{"formula": "K2NaAlAs2", "sg": "Ibam", "xc": "PET-OMat-S (machine-learned potential)", "cell volume V [Å³]": 672.1, "number of atoms in the cell": 24, "volume per atom [Å³]": 28.00}
{"formula": "Ru3Pt", "sg": "Imm2", "xc": "DFT (r2SCAN)", "volume of the unit cell (Z = 2) [Å³]": 111.4}
{"formula": "MnCoPd6", "sg": "P4/mmm, no. 123", "xc": "MACE-MPA-0 (machine-learned potential)", "volume of the conventional unit cell [Å³]": 120.3, "number of atoms in the cell": 8}
{"formula": "LiZnCl3", "sg": "Cmc21", "xc": "DFT-LDA", "volume of the conventional unit cell [Å³]": 379.7, "number of formula units Z": 4}
{"formula": "Li7F", "sg": "P-3m1", "xc": "r2SCAN+rVV10", "unit cell volume (Z = 2) [Å³]": 271.5}
{"formula": "MgZn2Se3", "sg": "Cmc2_1, no. 36", "xc": "DFT (r2SCAN)", "conventional cell volume [Å³]": 574.3, "number of atoms in the cell": 24}
{"formula": "CrHf2NbN4", "sg": "I-4m2, no. 119", "xc": "DFT (PBEsol)", "unit-cell volume [Å³]": 169.3, "number of formula units Z": 2}
{"formula": "YCuP2Te6", "sg": "P-31c", "xc": "rev-vdW-DF2", "unit cell volume (Z = 2) [Å³]": 600.5}
{"formula": "Bi5SeS4", "sg": "Immm", "xc": "OFR2", "unit cell volume [Å³]": 500.9, "number of formula units Z": 2}
{"formula": "InScGaY2N5", "sg": "Cm, no. 8", "xc": "DFT (r2SCAN)", "cell volume [Å³]": 308.4, "number of atoms in the cell": 20}
{"formula": "CuSnSb", "sg": "P3m1, no. 156", "xc": "optB88-vdW", "unit cell volume [Å³]": 71.47, "number of formula units Z": 1}
{"formula": "cubic Sr2NiWO6", "sg": "Fm-3m", "xc": "PET-OMat-S (machine-learned potential)", "cell volume V [Å³]": 512.9, "number of formula units Z": 4}
{"formula": "ZrNbRu", "sg": "I4mm, no. 107", "xc": "DFT (PBEsol)", "conventional cell volume [Å³]": 103.7, "number of formula units Z": 2, "volume per atom [Å³]": 17.28}
{"formula": "Ag3Au2Zn", "sg": "P4/mmm, no. 123", "xc": "PET-OMAD-S (machine-learned potential)", "unit cell volume (6 atoms) [Å³]": 98.17, "volume per atom [Å³]": 16.36}
{"formula": "K2BaW2O8", "sg": "R-3m, no. 166", "xc": "HISS", "volume of the unit cell (hexagonal axes, 39 atoms) [Å³]": 684.6}
{"formula": "ScGe2SbSe2S3", "sg": "Cm, no. 8", "xc": "hybrid DFT (HSE06)", "cell volume V [Å³]": 442.6, "number of atoms in the cell": 18}
{"formula": "CuAg3Cd2Si2S4Te4", "sg": "C2", "xc": "PET-OMAD-S+D3(BJ) (machine-learned potential)", "unit cell volume (32 atoms) [Å³]": 769.2}
{"formula": "MnSe2O5", "sg": "C2/c, no. 15", "xc": "r2SCAN+U+rVV10", "unit cell volume (Z = 4) [Å³]": 442.2, "volume per atom [Å³]": 13.82}
{"formula": "In6GaSb2As5", "sg": "R3m, no. 160", "xc": "DFT (PBEsol)", "volume of the unit cell (hexagonal axes) [Å³]": 1224, "number of atoms in the cell": 42, "volume per atom [Å³]": 29.14}
{"formula": "AlI2Br", "sg": "C2/m, no. 12", "xc": "HSE06+D3", "unit cell volume (16 atoms) [Å³]": 716.5}
{"formula": "zirconium germanate", "sg": "Cmmm, no. 65", "xc": "DFT (PBEsol)", "volume of the conventional unit cell [Å³]": 133.6, "number of formula units Z": 2}
{"formula": "CaAuB", "sg": "P-6m2, no. 187", "xc": "N12", "volume of the conventional unit cell (3 atoms) [Å³]": 52.94, "volume per atom [Å³]": 17.65}
{"formula": "TiZn2Si", "sg": "P4/mmm, no. 123", "xc": "DFT (PBEsol)", "volume of the unit cell [Å³]": 55.15, "number of atoms in the cell": 4}
{"formula": "MnCl3", "sg": "R-3", "xc": "hybrid DFT (HSE06)", "cell volume (hexagonal axes, Z = 6) [Å³]": 541.7, "volume per atom [Å³]": 22.57}